Ca6Si2O in P2_1/c by r²SCAN → G 30.8 GPa, E 72.0 GPa, transverse contraction ratio 0.17, density ρ 2.32 g/cm³, bulk modulus −V(∂P/∂V) 34.3 GPa, elastic anisotropy (universal index) 0.45
Ta10Ge6B in P-31m by r²SCAN → G 119 GPa, E 302 GPa, transverse contraction ratio 0.27, density ρ 14 g/cm³, bulk modulus −V(∂P/∂V) 217 GPa, elastic anisotropy (universal index) 0.19
Sr2CaZn in P4/mmm by r²SCAN → G 12.6 GPa, E 31.0 GPa, transverse contraction ratio 0.23, density ρ 2.99 g/cm³, bulk modulus −V(∂P/∂V) 19.0 GPa, elastic anisotropy (universal index) 0.17
GaPO3Se in P1 by r²SCAN → G 21.0 GPa, E 50.7 GPa, transverse contraction ratio 0.20, density ρ 3.55 g/cm³, bulk modulus −V(∂P/∂V) 26.9 GPa, elastic anisotropy (universal index) 1.5
ScSi3 in Cmcm by GGA-PBEsol → G 70 GPa, E 170 GPa
PdCu9Au2 in P4/mmm by r²SCAN → G 60.8 GPa, E 163 GPa, transverse contraction ratio 0.34, density ρ 11.6 g/cm³, bulk modulus −V(∂P/∂V) 165 GPa, elastic anisotropy (universal index) 1.0
MgPd3Zn2 in P4/mmm by r²SCAN → G 56.3 GPa, E 148 GPa, transverse contraction ratio 0.32, density ρ 9.05 g/cm³, bulk modulus −V(∂P/∂V) 136 GPa, elastic anisotropy (universal index) 0.86
Na3Ag3Bi2 in R-3m by r2SCAN+rVV10 → G 14.9 GPa, E 38.2 GPa
NdP5 in P21/m by r²SCAN → G 38.5 GPa, E 96.5 GPa, transverse contraction ratio 0.25, density ρ 3.83 g/cm³, bulk modulus −V(∂P/∂V) 60.7 GPa, elastic anisotropy (universal index) 0.72
SrCaMgSbP in Cmc21 by r2SCAN+rVV10 → G 28.2 GPa, E 69.7 GPa, transverse contraction ratio 0.24, density ρ 3.57 g/cm³, bulk modulus −V(∂P/∂V) 43.2 GPa, elastic anisotropy (universal index) 0.45
Y3Ru2Ge3 in Cmcm by r²SCAN → G 61.8 GPa, E 156 GPa, transverse contraction ratio 0.26, density ρ 7.10 g/cm³, bulk modulus −V(∂P/∂V) 108 GPa, elastic anisotropy (universal index) 0.19
Ni2SnBi in Pmmn by r²SCAN → G 51.0 GPa, E 133 GPa, transverse contraction ratio 0.30, density ρ 10.2 g/cm³, bulk modulus −V(∂P/∂V) 113 GPa, elastic anisotropy (universal index) 0.30